Simulation summary

Q: What does r²SCAN and r²SCAN+rVV10 give for tetragonal AgIn5S8 (P-42m)?
A: The static relative permittivity is 10.0.

Q: What does r²SCAN+U, with HSE06's ε∞ give for rhombohedral BiFe2SbO6 (R3)?
A: The static relative permittivity is 23.6.